Within r2SCAN+SOC, cubic Cu6GeMoS8 (#216) is found to have a SOC-corrected r2SCAN band gap of 0.13 eV.
Within r2SCAN+U+rVV10, hexagonal MoI3 (#193) (for T = 600 K) is found to have a frequency at 50% cumulative lattice thermal conductivity for 100 nm grains of 36 cm⁻¹ and a frequency at 90% cumulative lattice thermal conductivity for 100 nm grains of 121 cm⁻¹.
Sb(0001) deposited on KBr(110) was studied in r2SCAN+rVV10, where its equilibrium interface separation d_eq equals 3.31 Å.
Within r2SCAN+rVV10, monoclinic ZnBa2SbN (#11) is found to have an n-type DOS effective mass of 2.3 m0, an effective density of states in the conduction band at 300 K of 8.6e+19 cm^-3, a splitting between the lowest and second-lowest conduction bands of 0.00 eV, a hole eff. mass of 0.28 m0, a m_dh* of 0.82 m0 and a N_V (300 K) of 1.9e+19 cm^-3.